First-principles data

crystal, symmetry, case, functional, remark, result
LaSbS3, P2_1/c, -, r²SCAN+rVV10 and r²SCAN, -, electron Fröhlich parameter αe 2.29; electron polaron binding energy Ep 62 meV; electron polaron effective mass 2.2 m₀; hole Fröhlich parameter αh 1.65; binding energy of the hole polaron 43 meV; polaron effective mass mp* (holes) 0.90 m₀
HfO2, Pca21, Ta on Hf's site next to Zr on Hf's site, HSE06, shallow levels aren't counted, maximum stable defect charge q 1 e
VNi2Ir8, C2/m, 193Ir Mössbauer spectrum, r2SCAN, -, mean IS (vs. metallic Ir) 0.52 mm/s
Ni(SCN)2, C2/m, -, r²SCAN+rVV10, -, "single-axis rms displacement u_rms (Ni, 0 K) 0.047 angstrom; single-axis rms displacement u_rms (C, 0 K) 0.063 angstrom; single-axis rms displacement u_rms (N, 0 K) 0.067 angstrom; single-axis rms displacement u_rms (S, 0 K) 0.055 angstrom"
Sr2NiSbO6, I4/m, -, r²SCAN+U, -, K0 142 GPa
zirconium carbide (100) [Fm-3m] on calcium monophosphide (10-10) [P-62m], -, -, r²SCAN+rVV10, -, closest atomic contact across the interface 1.85 angstrom; interface dipole potential 0.485 eV
Be3SiS5, P6_3mc, -, r2SCAN, -, volume per atom 21.9 Å³/atom
Na2Tl3RuO6, C2/m, -, r2SCAN, -, ruthenium site moment 0.96 μB
LuV0.75Co0.25O3, Pnma, random-alloy phase, r²SCAN+U, -, heat of mixing -27.1 meV atom⁻¹; interaction parameter Ω -0.724 eV per shared site; total spin moment per atom 0.37 μ_B/atom; theoretical density 8.43 g/cm³; volume in excess of the Vegard's law prediction 1.6 %
MgAuIn, F-43m, -, HSE06, -, volume per atom 22.6 Å³/atom
"film of largely disordered Tl3Ta on amorphous hafnium oxide, interfacial oxygen 7 nm⁻²", -, -, r²SCAN with HSE06 band edges, a learned potential made the glass; doubtful, hole barrier height 3.305 eV
V4CrCN4, I4mm, -, PBEsol, -, theoretical density 6.306 g/cm³; mean nearest-neighbour distance 1.998 angstrom; lattice constant a 2.881 angstrom; c 20.54 angstrom; avg. NN distance at the V site (6 neighbors) 2.046 angstrom